First-principles data

| formula | symmetry | case | measured | theory | result |
|---|---|---|---|---|---|
| Mn2GeRuO6 | R3 | - | - | PBE+U | V/N 11.2 A^3/atom |
| LuGeF7 | P212121, no. 19 | - | - | r2SCAN meta-GGA | enthalpy of formation -3.43 eV atom⁻¹ |
| V2H2O | C2/m, no. 12 | - | - | r2SCAN meta-GGA | V/N 9.6 A^3/atom |
| ZnBeS2 | P-4m2, no. 115 | ε_[100] = +1%, uniaxial | - | GW (G0W0@PBE) | theoretical E_g 4.27 eV |
| IrNaS | P213, no. 198 | - | - | r2SCAN meta-GGA | enthalpy of formation -0.44 eV atom⁻¹ |
| WC-type MoP | - | ε_[1-100] = +1.5%, uniaxial | unstrained MoP (P-6m2): density = 7.34 g/cm³; unstrained MoP (WC type, hexagonal, P-6m2): a = 3.23, c = 3.207 Å | GGA-PBEsol | lattice parameter a 3.240 Å; unit cell dimension c 3.162 Å; ρ_calc 7.403 g/cm3; ⟨d_NN⟩ 2.440 Å; shortest bond length from P to its first coordination sphere 2.440 Å; d_max from P to its first coordination shell 2.448 Å |
| MnCaS2 | P4/nmm, no. 129 | - | - | r2SCAN meta-GGA | ρ_calc 2.89 g/cm3; decomposition energy ΔE_d (compound minus competing phases) 130 meV per atom; atomisation energy per atom 4.46 eV atom⁻¹ |
| VNbC | P3m1, no. 156 | - | - | PET-OMAD-S (machine-learned potential) | V/N 12.2 A^3/atom |